* TlLuTe2 in R-3m: DFT-r2SCAN calculated bandgap energy 0.90 eV
* Hf3CuO in Cmcm: DFT-r2SCAN real part of the relative permittivity at 633 nm 3.0, ε_2 at 633 nm 19
* RbCrS2 in R3m, (10-10) biaxial strain, ε_∥ = +2%, ε_⊥ = 0: PBEsol0 wavenumber of the lowest-lying optical phonon at the Brillouin zone centre (negative if imaginary) 78.76 cm⁻¹
* Ce2PuN4 in Pbam: DFT-r2SCAN electron effective mass 6.70 m₀
* RbTl3Si2Se6 in P1: DD-r2SCANH calculated bandgap energy 2.95 eV
* LiTaO3 in Pnma, holes: r2SCAN+SOC maximum power factor per unit relaxation time (PF/τ) at room temperature 18 ×10¹⁰ W/(m K² s), maximum power factor per unit relaxation time (PF/τ) at 600 K 36 ×10¹⁰ W/(m K² s), maximum power factor per unit relaxation time (PF/τ) at 900 K 48 ×10¹⁰ W/(m K² s)
* CuMgVO4 in Cmcm: DFT-r2SCAN per-axis rms displacement of Cu atoms from equilibrium at 0 K 0.059 Å, per-axis rms displacement of Mg atoms from equilibrium at 0 K 0.052 Å, per-axis rms displacement of V atoms from equilibrium at 0 K 0.038 Å, per-axis rms displacement of O atoms from equilibrium at 0 K 0.057 Å
* Sr3N2 in Ia-3: DFT-r2SCAN mean net atomic charge of Sr from Bader analysis 1.35 e, mean net atomic charge of N from Bader analysis -2.03 e
* HfTe3O8 in Ia-3: DFT-r2SCAN electron effective mass 1.10 m₀
* Ag2SiS3 in Cmc21, (100) surface: DFT-r2SCAN E_surf 0.16 J/m²
* Ti3CN2 in P4/nmm, (001) slab, t_film = 12.7 Å: BEEF-vdW (remark: doubtful: it includes the strain energy of another functional's geometry) E_surf 1.76 J/m²
* cubic Y2O3 in Ia-3, Ca on Y's site next to Zr on Y's site: DFT-r2SCAN (+/0) level relative to the valence band maximum -0.16 eV, (0/−) level relative to the valence band maximum 4.63 eV, (−/2−) level relative to the valence band maximum 4.83 eV
* a-Si29.3Al3.4Mg1.7O65.5: a learned potential mass per unit volume 2.258 g/cm³, atomic number density 67.78 atoms/nm³, mean cation co-ordination number 4.035
* Nb6SI9 in P-1: r2SCAN+rVV10 shifted to the HSE06 gap calculated excess of the optical onset over the energy gap 0.03 eV, energy at which direct absorption first reaches 10 per micrometre 1.35 eV, direct optical absorption coefficient α at λ = 589 nm 11 per μm, photovoltaic efficiency limit of a 0.5 μm film from direct optical transitions 31.1 %
* Ba4YU3O12 in C2/m: r2SCAN+U NN U–O separation 2.16 Å, NN Y–O separation 2.27 Å, NN Ba–O separation 2.67 Å
* TiSnSe2Te2 in P2/m: DFT (LDA) calculated bandgap energy 0.00 eV
* InSI in R3m: r2SCAN+rVV10 calculated bandgap energy 1.57 eV
* Ba8Pd2Pt3 in C2/m: DFT-r2SCAN Fermi-level DOS including spin-orbit effects 0.40 per eV per atom
* Na2Ti2Sb2O in I4/mmm: r2SCAN+D4 Ti spin magnetic moment m_s 0.52 μ_B
* X2-Y2SiO5 in C2/c, interstitial O: DD-RSH-CAM (2+/0) level relative to the valence band maximum 2.31 eV, (2+/0) level's depth below the conduction band minimum 5.93 eV, (0/2−) level relative to the valence band maximum 4.49 eV, (0/2−) level's depth below the conduction band minimum 3.76 eV
* BaCu in Pnma: DFT-r2SCAN electric field gradient V_zz at Ba -8.87 ×10²¹ V/m², asymmetry parameter of the electric field gradient at Ba 0.89, magnitude of the Ba quadrupole coupling constant 50.6 MHz, highest nuclear quadrupole resonance frequency of barium 28.4 MHz, electric field gradient V_zz at Cu -4.54 ×10²¹ V/m², asymmetry parameter of the electric field gradient at Cu 0.75
* CsSnIBr2 perovskite in P4/mmm: r2SCAN+rVV10 energy above the hull (EAH) 20 meV atom⁻¹, cohesive energy per atom 2.97 eV per atom, theoretical density 4.34 g/cm³, formation energy per atom including spin-orbit coupling -1.231 eV per atom
* Ag2Cr3SbS8 in R-3m, at 300 K: DFT-r2SCAN κ_ph 4.6 W/(m·K), κ_lat without phonon-isotope scattering 4.7 W/(m·K), lattice thermal conductivity at a grain size of 100 nm 2.7 W/(m·K), lattice component of thermal diffusivity 2.4 mm²/s, isochoric heat capacity per unit volume 1.89 MJ/(m³ K), heat-capacity-weighted mean anharmonic linewidth relative to frequency (%) 1.2
* C10H10N5O6V in P-1: r2SCAN+rVV10 electric field gradient V_zz at V -7.55 ×10²¹ V/m², asymmetry parameter of the electric field gradient at V 0.67, magnitude of the V quadrupole coupling constant 9.49 MHz, highest nuclear quadrupole resonance frequency of vanadium 1.94 MHz